Calculated properties

CaLaPdAu [F-43m] by r2SCAN+SOC -> conventional cell volume 386.5 Å³, number of atoms in the cell 16
MgHg<sub>4</sub>Te<sub>5</sub> [I-4m2] by r2SCAN meta-GGA -> conventional cell volume 701.0 Å³, number of formula units Z 2
ZrNiSi [C2/m] by HSE06 hybrid DFT -> conventional cell volume 178.3 Å³, number of atoms in the cell 12
SnSiC [Cm] by DFT (PBEsol) -> conventional cell volume 198.8 Å³, number of formula units Z 4
Zr<sub>3</sub>Al [Pm-3m] by DFT (PBE) -> conventional cell volume (Z = 1) 84.10 Å³, volume per atom 21.03 Å³
InAuSb<sub>2</sub> [R3m] by DFT (PBE) -> conventional cell volume (hexagonal axes) 396.4 Å³, number of atoms in the cell 12, volume per atom 33.03 Å³
KCaP [P6<sub>3</sub>/mmc] by r2SCAN+rVV10 -> conventional cell volume 148.9 Å³, number of atoms in the cell 6, volume per atom 24.82 Å³
HfGaGe [Imma] by SG4 (remark: doubtful: it relaxed to a cell whose proportions differ from the given one's by over 8%) -> conventional cell volume (Z = 4) 204.9 Å³
TaNb<sub>2</sub>Pt<sub>3</sub>Al<sub>6</sub> [Cmmm] by HISS -> conventional cell volume 368.6 Å³, number of formula units Z 2
LuScCS [R3m] by PET-OMat-S (machine-learned potential) -> conventional cell volume (hexagonal axes) 197.2 Å³, number of atoms in the cell 12
BaPbO<sub>2</sub> [P3<sub>1</sub>21] by r2SCAN meta-GGA -> conventional cell volume (Z = 3) 243.8 Å³
Ta<sub>2</sub>Ir<sub>2</sub>Al [P4/mbm] by DFT (PBEsol) -> conventional cell volume (Z = 2) 165.9 Å³, volume per atom 16.59 Å³
Zr<sub>2</sub>Co<sub>2</sub>Ag [C2/m] by r2SCAN meta-GGA -> conventional cell volume (10 atoms) 165.5 Å³
CsRbK<sub>2</sub>O<sub>4</sub> [C2] by r2SCAN meta-GGA -> conventional cell volume 345.7 Å³, number of formula units Z 2
NiIrCuSn [F-43m] by r2SCAN meta-GGA -> conventional cell volume 225.8 Å³, number of formula units Z 4
La<sub>2</sub>Ir<sub>5</sub>B<sub>2</sub> [R-3m] by r2SCAN meta-GGA -> conventional cell volume (hexagonal axes) 850.0 Å³, number of atoms in the cell 54
orthorhombic Ti<sub>3</sub>Sn by r2SCAN meta-GGA -> conventional cell volume 284.8 Å³, number of atoms in the cell 16
Nd5Tl4 [P63/mcm] by DFT (PBE) -> conventional cell volume (18 atoms) 555.3 Å³
orthorhombic CoTe2 [Pnnm] by r2SCAN meta-GGA -> conventional cell volume (Z = 2) 134.2 Å³, volume per atom 22.37 Å³
Cu<sub>2</sub>Fe<sub>3</sub>S<sub>3</sub> [I-4m2] by r2SCAN meta-GGA -> conventional cell volume (16 atoms) 243.7 Å³
TiWS<sub>4</sub> [Cm] by r2SCAN+D3(BJ) -> conventional cell volume (12 atoms) 220.2 Å³
H2InBr5 [P1] by r2SCAN+D3(BJ) -> conventional cell volume 228.4 Å³, number of atoms in the cell 8
SiO2 [P6222] by MACE-MPA-0+D3(BJ) (machine-learned potential) -> conventional cell volume (9 atoms) 124.3 Å³, volume per atom 13.81 Å³
SnCdHg<sub>2</sub>Se<sub>4</sub> [I-42m] by r2SCAN meta-GGA -> conventional cell volume (Z = 2) 503.8 Å³